Compound	Space group	Theory	Result
CdZn4Te5	Cm	SevenNet-l3i5 (machine-learned potential)	unit-cell volume 616.9 Å³; number of atoms in the cell 20; volume per atom 30.84 Å³
Au3C	R-3m	r²SCAN	unit cell volume (hexagonal axes, Z = 3) 231.6 Å³; volume per atom 19.30 Å³
TiMo3	Fm-3m	GGA-PBEsol	volume of the conventional unit cell 243.8 Å³; number of formula units Z 4
CdSb2PbO6	R3	DFT-LDA	volume of the conventional unit cell (hexagonal axes) 440.1 Å³; number of atoms in the cell 30; volume per atom 14.67 Å³
rhombohedral antimony telluride	R-3m	r2SCAN+D3(BJ)	volume of the conventional unit cell (hexagonal axes, Z = 3) 491.0 Å³
TaNb2W3	P4/mmm	r²SCAN	volume of the conventional unit cell (6 atoms) 100.8 Å³; volume per atom 16.81 Å³
ScZrSi	P4/nmm	r2SCAN+rVV10	volume of the conventional unit cell (6 atoms) 122.0 Å³
LiBa4Ge2ON5	P-1	r²SCAN	volume of the unit cell 476.8 Å³; number of formula units Z 2; volume per atom 18.34 Å³